{"compound": "Cu₂HgSiS₄(110) [Pmn2₁]/GaN(101̄0) [P6₃mc] heterostructure", "method": "r2SCAN+rVV10 with HSE06 band edges", "valence offset (film less substrate) [eV]": 1.29, "conduction offset (film less substrate) [eV]": -0.27}